- SrPt$_3$Ag$_2$ (space group #191): r2SCAN average Bader volume of Sr 17.9 Å3, average Bader volume of Pt 21.7 Å3, average Bader volume of Ag 17.1 Å3
- Cu$_2$CdSiTe$_2$S$_2$ (space group #5): r2SCAN V$_{zz}$(Si) -0.27 ×10²¹ V/m², EFG asymmetry parameter η at the Si site 0.76, V$_{zz}$(Te) 38.9 ×10²¹ V/m², EFG asymmetry parameter η at the Te site 0.25, V$_{zz}$(S) 9.39 ×10²¹ V/m², EFG asymmetry parameter η at the S site 0.35
- alpha-quartz SiO$_2$ (space group #154), substitutional As impurity at the Si site complexed with an O vacancy: PBE0 (0/-) acceptor level above the valence band 5.78 eV
- MnFe$_4$Co$_4$Ni (space group #99): OFR2 net spin moment 1.61 μB per atom
- Y$_3$Ag$_4$Zn$_2$ (space group #38): r2SCAN imaginary part of the dielectric constant due to interband transitions at 3 eV 7.2, imaginary part of the dielectric constant due to interband transitions at 5 eV 6.4
- tetragonal Nb$_5$Ge$_3$, at 600 K: r2SCAN third-order force as a percentage of the second-order force for classical thermal displacements 17, four-phonon scattering as a percentage of all scattering of heat-carrying phonons 8, tunnelling contribution as a percentage of thermal conductivity 5
- ScPSe (space group #62): r2SCAN optical reflectivity R at 450 nm 46 %, optical reflectivity R at 550 nm 44 %, optical reflectivity R at 633 nm 43 %, optical reflectivity R at 650 nm 43 %
- Li$_2$HgSI$_2$ (space group #36): r2SCAN+rVV10 density-of-states mass of conduction electrons 0.76 m0, conduction band effective density of states N$_c$ at 300 K 1.6e+19 cm^-3, energy separation to the next conduction band 0.24 eV, effective hole mass 2.6 m0, density-of-states mass m$_d$* for holes 5.2 m0, 300 K effective density of valence-band states N$_V$ 2.9e+20 cm^-3
- Al$_2$Sn$_2$O$_7$ (space group #15): HSE06 optical permittivity ε$_{opt}$ 3.08, lowest Γ-point optical vibrational wavenumber 88 cm⁻¹, highest Γ-point phonon frequency including LO–TO splitting 938 cm⁻¹
- Lu$_5$Si$_3$ (space group #193): PBEsol density of states within about 0.4 eV of the Fermi energy 0.549 states/eV per atom
- NiInBi (space group F-43m): r2SCAN modulus of rigidity 29.6 GPa, elastic modulus 79.3 GPa, Poisson ratio 0.34, theoretical density 9.78 g/cc, bulk modulus −V(∂P/∂V) 82.0 GPa, elastic anisotropy (universal index) 0.51
- AcCl3 (space group P63/m), interstitial Cu: r2SCAN+rVV10 with HSE06 band edges (remark: further charges may be stable) number of unpaired electrons in the +2 charge state 1, number of unpaired electrons in the +1 charge state 0.00, number of unpaired electrons in the -1 charge state 0.00
- MgZnS2 (space group Pmc21), holes: HSE06 + SOC largest ratio of power factor to scattering time at 300 K with a thermopower of at least 100 μV/K in magnitude 13 ×10¹⁰ W/(m K² s)
- SnNI (space group #129): rVV10+SOC density of states within about 0.2 eV of the Fermi energy 0.755 states/eV per atom
- TiPd5Si4 (space group P4/mmm): HSEsol net spin moment 0.12 μB per atom
- Bi$_2$ZnMnO$_6$ (space group #99): r2SCAN+U average Bader volume of Bi 18.5 Å3, average Bader volume of Zn 9.3 Å3, average Bader volume of Mn 7.3 Å3, average Bader volume of O 12.4 Å3
- CoSb3 (space group Im-3): rVV10 compression modulus 78 GPa; vs experiment: bulk modulus 90 GPa (skutterudite)
- tetragonal CuMgO2 (space group No. 141): r2SCAN compression modulus 153 GPa
- SnN$_2$O$_6$ (space group #4): r2SCAN+rVV10 theoretical density 3.56 g/cc, energy above the lowest-energy combination of other phases 54 meV/atom, cohesive energy 4.10 eV atom⁻¹
- ZnSnSbAs (space group #9), Sb on the As site, in the growth that favours it most: r2SCAN+rVV10 with HSE06 band edges defect formation enthalpy with the Fermi energy at midgap 0.12 eV
- SrReO$_4$Cl (space group #12): HSE06 calculated minimum direct band gap 3.71 eV, calculated band gap including spin-orbit coupling 3.47 eV, calculated direct gap E$_g$,dir with spin-orbit coupling included 3.69 eV
- C$_5$H$_6$ClN$_3$O (space group #62): r2SCAN+rVV10 shifted to the HSE06 gap lowest photon energy with direct absorption coefficient α$_{dir}$ ≥ 1 μm⁻¹ 5.39 eV, calculated offset of the absorption onset above the band gap 0.17 eV, lowest photon energy with direct absorption coefficient α$_{dir}$ ≥ 10 μm⁻¹ 5.74 eV, 589 nm absorption coefficient due to k-conserving transitions 0.00 per μm, photovoltaic efficiency limit of a 0.5 μm film from direct optical transitions 0.0 %
- Fm-3m Ag(100) on R-3m NaScO2(10-14): r2SCAN+rVV10 with HSE06 band edges (remark: this method failed a lab check: a barrier's change between two metals on one substrate) E$_c$ − E$_F$ at the interface 2.83 eV, E$_F$ − E$_v$ at the interface 2.96 eV
- K3Ba2AmO6 (space group C2/m): r2SCAN average partial charge on potassium by Bader partitioning 0.82 e, average partial charge on barium by Bader partitioning 1.51 e, average partial charge on americium by Bader partitioning 2.35 e, average partial charge on oxygen by Bader partitioning -1.30 e